## ZrGeTe (P4/nmm)
r2SCAN+D4 results
width of the hyperbolic range of photon energy: 0.18 eV
chroma C*: 3
lightness L*: 70
redness a*: -2
yellowness b*: -3
least plasma energy over polarisations: 1.32 eV

## BaZn₂Ge₂ (I4/mmm)
DFT-r2SCAN results
width of the hyperbolic range of photon energy: 0.00 eV
chroma C*: 4
lightness L*: 77
redness a*: 2
yellowness b*: -3
least plasma energy over polarisations: 2.69 eV

## Sr4In3Ge4 (C2/m)
DFT-r2SCAN results
width of the hyperbolic range of photon energy: 0.10 eV
chroma C*: 4
lightness L*: 75
redness a*: 3
yellowness b*: -4
least plasma energy over polarisations: 1.81 eV

## Y2NiO2 (I4/mmm)
DFT-r2SCAN results
width of the hyperbolic range of photon energy: 0.00 eV
chroma C*: 10
lightness L*: 68
redness a*: 8
yellowness b*: 4
share of sunlight that a flat surface absorbs: 59 %